DFT results

With DFT (r2SCAN), we obtain for Cu2BeGeSe4 (space group I-42m, #121) a ΔE_hull of 36 meV atom⁻¹, a cohesive energy of 3.63 eV atom⁻¹, a density of states at the Fermi energy of 0.017 per eV per atom, a Sommerfeld constant without mass enhancement of 0.32 mJ/(mol K²) and a density ρ of 5.36 g/cm³. Calculations on B7AsO12 (space group P21/c, #14) with r2SCAN, harmonic yield an upper edge divided by lower edge of the lowest-frequency gap in the r2SCAN phonon spectrum (set to 1 without a gap) of 1.07, a vibrational zero-point energy at the r²SCAN level of 124.7 meV atom⁻¹ and a r2SCAN vibrational entropy at 298 K of 272 J/(mol K). With DFT (r2SCAN), we obtain for Ca3Pd5Al2 (space group P4/mbm, #127) a ΔE_hull of 91 meV atom⁻¹, a cohesive energy of 4.13 eV atom⁻¹, a density of states at the Fermi energy of 0.48 per eV per atom, a Sommerfeld constant without mass enhancement of 11.2 mJ/(mol K²) and a density ρ of 6.04 g/cm³. With DFT (r2SCAN), we obtain for Mg2Rh (space group I4/mmm, #139) a ΔE_hull of 0.0 meV atom⁻¹, a cohesive energy of 3.38 eV atom⁻¹, a density of states at the Fermi energy of 0.30 per eV per atom, a Sommerfeld constant without mass enhancement of 2.10 mJ/(mol K²) and a density ρ of 4.97 g/cm³. Calculations on alpha-quartz silicon(IV) oxide (SiO2) (at 4.5 GPa) with DFT-PBEsol yield a S at 298.15 K of 41.34 J/(mol K). In the lab, SiO2 (alpha, P3121) at ambient pressure shows a standard entropy of 41.84 J/(mol K) (298 K). With PBEsol+DMFT, we obtain for OsCoSn4 (space group I422, #97) a Sommerfeld coefficient γ of 9.294 mJ/(mol K²). With DFT (r2SCAN), we obtain for Cu3Au3Ga (space group P63/m, #176) a ΔE_hull of 31 meV atom⁻¹, a cohesive energy of 3.61 eV atom⁻¹, a density of states at the Fermi energy of 0.26 per eV per atom, a Sommerfeld constant without mass enhancement of 4.27 mJ/(mol K²), a density ρ of 13.72 g/cm³ and a heat of formation with spin-orbit effects included of -0.076 eV atom⁻¹. With DFT (r2SCAN), we obtain for Zr2TiPd4Sb4 (space group I-42m) a phonon entropy S_ph(50 K) of 38 J/(mol K), a phonon entropy S_ph(100 K) of 132 J/(mol K), a phonon entropy S_ph(200 K) of 284 J/(mol K), a phonon entropy S_ph(298 K) of 386 J/(mol K), a phonon entropy S_ph(600 K) of 573 J/(mol K) and a phonon entropy S_ph(1000 K) of 712 J/(mol K). Calculations on D022 VPd3 (+1% biaxial strain in the (001) plane) with PBEsol+DMFT yield a Sommerfeld coefficient γ of 16.668 mJ/(mol K²). With DFT (r2SCAN), we obtain for V3InC2 (space group P63/mmc) a ΔE_hull of 17 meV atom⁻¹, a cohesive energy of 5.78 eV atom⁻¹, a density of states at the Fermi energy of 0.59 per eV per atom, a Sommerfeld constant without mass enhancement of 8.34 mJ/(mol K²) and a density ρ of 6.86 g/cm³. With PBEsol+DMFT, we obtain for La2NiGa6 (space group Fm-3m, #225) a Sommerfeld coefficient γ of 5.661 mJ/(mol K²). Calculations on ScTaP2 (space group R3m, #160) with DFT (r2SCAN) yield a ΔE_hull of 84 meV atom⁻¹, a cohesive energy of 5.97 eV atom⁻¹, a density of states at the Fermi energy of 0.03 per eV per atom, a Sommerfeld constant without mass enhancement of 0.28 mJ/(mol K²), a density ρ of 6.98 g/cm³ and a heat of formation with spin-orbit effects included of -1.271 eV atom⁻¹. With PBEsol+DMFT, we obtain for ordered CuS0.25Se0.25Te0.5 (space group P3m1, #156) (+1% biaxial strain in the (10-10) plane) a Sommerfeld coefficient γ of 3.170 mJ/(mol K²). Calculations on Y2Ni5Zn5 (space group Pmmm, #47) with DFT (r2SCAN) yield a ΔE_hull of 36 meV atom⁻¹, a cohesive energy of 3.60 eV atom⁻¹, a density of states at the Fermi energy of 0.54 per eV per atom, a Sommerfeld constant without mass enhancement of 15.1 mJ/(mol K²) and a density ρ of 7.51 g/cm³. With DFT (r2SCAN), we obtain for SrNiAgGe (space group P4/nmm, #129) a ΔE_hull of 89 meV atom⁻¹, a cohesive energy of 3.64 eV atom⁻¹, a density of states at the Fermi energy of 0.70 per eV per atom, a Sommerfeld constant without mass enhancement of 6.60 mJ/(mol K²) and a density ρ of 6.20 g/cm³. With a learned potential, harmonic, on a structure that the potential relaxed and DFT didn't, we obtain for InGaTeS2 (space group Cmc21, #36) an upper-to-lower edge frequency ratio of the lowest phonon band gap (machine-learning potential, 1 if no gap) of 1.09, a zero-point energy from a machine-learned potential of 32.9 meV atom⁻¹ and a vibrational entropy at 298 K by a learned potential of 173.5 J/(mol K). Calculations on La6CoTe2 (space group P-62m, #189) with r2SCAN+rVV10 yield a ΔE_hull of 37 meV atom⁻¹, a cohesive energy of 4.74 eV atom⁻¹, a density of states at the Fermi energy of 0.77 per eV per atom, a Sommerfeld constant without mass enhancement of 16.38 mJ/(mol K²), a density ρ of 7.11 g/cm³ and a heat of formation with spin-orbit effects included of -0.804 eV atom⁻¹. With PET-MAD, harmonic, at constant volume, on a structure that the potential relaxed and DFT didn't, we obtain for MgAl3O (space group P3m1, #156) a harmonic heat capacity at 298 K by a learned potential of 104.5 J/(mol K). Calculations on ordered Ge0.75Si0.25O2 (space group P3221, #154) with DFT (r2SCAN) yield a V(300 K) of 13.48 A^3/atom, a crystal density (300 K) of 3.84 g/cm³, a B_static of 42 GPa, a K(T = 0 K) of 41 GPa, a K(T = 300 K) of 40 GPa and a C_p(300 K) of 50.4 J/(mol K). Calculations on La4Pd3Ag (space group Pmm2, #25) with DFT (r2SCAN) yield a ΔE_hull of 12 meV atom⁻¹, a cohesive energy of 4.55 eV atom⁻¹, a density of states at the Fermi energy of 0.83 per eV per atom, a Sommerfeld constant without mass enhancement of 15.60 mJ/(mol K²) and a density ρ of 7.72 g/cm³. With DFT (r2SCAN), we obtain for MnCu3 (space group P63/mmc, #194) a ΔE_hull of 35 meV atom⁻¹, a cohesive energy of 3.74 eV atom⁻¹, a density of states at the Fermi energy of 0.40 per eV per atom, a Sommerfeld constant without mass enhancement of 3.80 mJ/(mol K²) and a density ρ of 8.26 g/cm³. With DFT (r2SCAN), we obtain for Ag3In2Ga5 (space group C2/c, #15) a ΔE_hull of 89 meV atom⁻¹, a cohesive energy of 2.70 eV atom⁻¹, a density of states at the Fermi energy of 0.33 per eV per atom, a Sommerfeld constant without mass enhancement of 7.8 mJ/(mol K²) and a density ρ of 7.64 g/cm³. With DFT (r2SCAN), we obtain for BaSrGaSi (space group Amm2) a ΔE_hull of 33 meV atom⁻¹, a cohesive energy of 3.34 eV atom⁻¹, a density of states at the Fermi energy of 0.45 per eV per atom, a Sommerfeld constant without mass enhancement of 4.20 mJ/(mol K²) and a density ρ of 4.19 g/cm³. Calculations on NiGe (nickel monogermanide) (space group P4/nmm, #129) (-4.5% biaxial strain in the (110) plane) with PBEsol+DMFT yield a Sommerfeld coefficient γ of 1.782 mJ/(mol K²).